compound	symmetry	theory	result
La2CrCu3P4	P-4m2, tetragonal	hybrid DFT (HSE06)	computed band gap E_g 0.00 eV
Y2GeO4(CO3)	P-1, triclinic	r2SCAN shifted to the HSE06 gap	n_∞ 1.80; electronic contribution to the dielectric constant 3.25; refractive index at 589 nm 1.82; birefringence in the long-wavelength limit 0.079; birefringence value (Δn) at λ = 589 nm 0.083; ν_d 57